Within r2SCAN+rVV10, P42/mnm SnO2(110) on Fd-3m Si(110) is found to have a work of separation of 2.57 J/m2, a minimum interfacial distance of 1.69 Å and an interface dipole potential of 0.86 eV.
Li2SrSe2 in P-3m1, No. 164 was studied in PBEsol+D3(BJ), where its orientationally averaged effective hole mass (harmonic average) equals 0.488 m_0.